With DFT-r2SCAN, we obtain for orthorhombic AgPtSr2 [Amm2, #38] a Fermi-level DOS including spin-orbit effects of 0.42 per eV per atom.

Calculations on tetragonal CeN5PPu2 [I4/mcm, #140] with DFT-r2SCAN yield a Fermi-level DOS including spin-orbit effects of 1.13 per eV per atom.

Calculations on orthorhombic MgSb2Sn2 [Cmc2_1, #36] with r2SCAN+rVV10 yield a Fermi-level DOS including spin-orbit effects of 0.22 per eV per atom.

With DFT-r2SCAN, we obtain for orthorhombic AlPtTa2 [Immm, #71] a Fermi-level DOS including spin-orbit effects of 0.57 per eV per atom and a binding energy per atom relative to free atoms (SOC included) of 6.49 eV/atom.

With DFT-r2SCAN, we obtain for Ca2Ag3Sn4 [Fmmm] a Fermi-level DOS including spin-orbit effects of 0.39 per eV per atom.

Calculations on tetragonal CoNi9Pt2 [P4/mmm, #123] with DFT-r2SCAN yield a Fermi-level DOS including spin-orbit effects of 1.18 per eV per atom and a binding energy per atom relative to free atoms (SOC included) of 4.72 eV/atom.

Calculations on Pt12ZnSn3 [P4/mmm] with DFT-r2SCAN yield a Fermi-level DOS including spin-orbit effects of 0.37 per eV per atom.

With r2SCAN+rVV10, we obtain for AlNb4Te4 [Pbam] a Fermi-level DOS including spin-orbit effects of 0.66 per eV per atom.